First-principles data

At the r²SCAN level, TiNbReHg (space group P4/nmm) shows a net moment of 0.00 μB per formula unit.

According to PBEsol, Fe$_3$CoNi$_{12}$ (space group Amm2) (remark: another spin order may be lower) has a net moment of 17.64 μB per formula unit.

According to r²SCAN, LiVSe2 (space group P63/mmc) has a net moment of 0.00 μB per formula unit.

According to PBEsol+SOC, FeIn (space group P4/mmm) (remark: other calculations of this phase find no net moment) has a net moment of 2.01 μB per formula unit.